Calculated properties

Within GGA-PBEsol, rhombohedral BaNbP2 (R-3m) is found to have a conventional cell volume (hexagonal axes, 12 atoms) of 259.2 Å³. Within GGA-PBEsol, monoclinic Rb2TeBr2Cl2I2 (C2/m) is found to have a volume of the unit cell of 642.5 Å³ and a number of atoms in the cell of 18. CuCo2FeO5 (P21) was studied in r²SCAN+U, where its cell volume V equals 571.3 Å³ and its number of atoms in the cell equals 54. Within PET-OMat-S (machine-learned potential), L12 Ni3Ge is found to have a unit-cell volume (Z = 1) of 45.43 Å³. BaAgIn (P-6m2) was studied in r2SCAN meta-GGA, where its volume of the unit cell equals 96.48 Å³ and its number of formula units Z equals 1. NaSrCaHf2TaO9 (Pnma) was studied in HSE06 hybrid DFT, where its unit cell volume equals 765.0 Å³ and its number of atoms in the cell equals 60. Ta2VPt3 (Pmma) was studied in r2SCAN meta-GGA, where its volume of the unit cell (Z = 2) equals 187.7 Å³ and its volume per atom equals 15.64 Å³. monoclinic MnBSi (P2_1/m) was studied in PET-OMat-S (machine-learned potential), where its cell volume V (6 atoms) equals 59.74 Å³. tetragonal NaTl3Se4 (I422) was studied in r2SCAN meta-GGA, where its conventional cell volume equals 446.7 Å³ and its number of formula units Z equals 2. rhombohedral PmAg3Te3 (R-3) was studied in r²SCAN+rVV10, where its volume of the unit cell (hexagonal axes) equals 1166 Å³ and its number of atoms in the cell equals 42. trigonal Ti2SnO6 (P-31m) was studied in r²SCAN+rVV10, where its conventional cell volume (Z = 1) equals 96.12 Å³. SrZrN2 (R-3m) was studied in r2SCAN meta-GGA, where its unit-cell volume (hexagonal axes) equals 175.4 Å³, its number of formula units Z equals 3 and its volume per atom equals 14.62 Å³.